Computed values

Q: What does r²SCAN+rVV10 shifted to the HSE06 gap give for NpO2Br2 [I4/mmm, no. 139]?
A: The n(0) is 2.36, the high-frequency relative permittivity is 5.58, the index of refraction at 589 nm is 2.88, the Δn (long-wavelength limit) is 0.554, the double refraction for 589 nm light is 1.125 and the E_onset (direct absorption, α = 1/μm) is 2.27 eV.

Task: estimate the r²SCAN shifted to the HSE06 gap result for CdSO3 [R-3, no. 148].
Answer: n(0) 1.79, high-frequency relative permittivity 3.21, index of refraction at 589 nm 1.82, Δn (long-wavelength limit) 0.002, double refraction for 589 nm light 0.002 and Abbe number (νd) 39